Computed values

rVV10 predicts that USiS in P4/nmm (remark: other calculations of this phase find no net moment) has a net magnetic moment of 2.04 μB/formula unit. r2SCAN+rVV10 predicts that NpBrCl4 in #2 has a net magnetic moment of 2.00 μB/formula unit. PBEsol+SOC gives BaCuAuF6 in C2 a net magnetic moment of 0.00 μB/formula unit. DFT (r2SCAN) predicts that Ca6PS4 in #63 has a net magnetic moment of 1.0 μB/formula unit. HISS predicts that VNiIrPt in #47 (remark: another spin order may be lower) has a net magnetic moment of 2.37 μB/formula unit. DFT (r2SCAN) predicts that Ti4Sn2O9 in #5 has a net magnetic moment of 0.00 μB/formula unit. HSEsol predicts that Ti3Rh in #225 (remark: not the ground state) has a net magnetic moment of 3.02 μB/formula unit. r2SCAN+U gives Li3Cr(PO4)2 in #12 a net magnetic moment of 0.00 μB/formula unit. DFT (r2SCAN) predicts that YSe in #160 has a net magnetic moment of 0.00 μB/formula unit. DFT-PBEsol gives CrFePt6 in #123 (remark: other calculations of this phase find no net moment) a net magnetic moment of 7.16 μB/formula unit. DFT (r2SCAN) predicts that GdRuAl4 in Cmcm has a net magnetic moment of 0.00 μB/formula unit. DFT (r2SCAN) gives HoPtSi in #62 (remark: 4f moments left out) a net magnetic moment of 0.00 μB/formula unit. hybrid DFT (HSE06) predicts that Mn2TiO5 in #15 has a net magnetic moment of 0.00 μB/formula unit. DFT (r2SCAN) gives Pd3TlH in #221 a net magnetic moment of 0.00 μB/formula unit. r2SCAN+U gives Ni3Mn3Te2O16 in #8 a net magnetic moment of 9.00 μB/formula unit. hybrid DFT (HSE06) gives Sr2HfZrO6 in #14 a net magnetic moment of 0.00 μB/formula unit.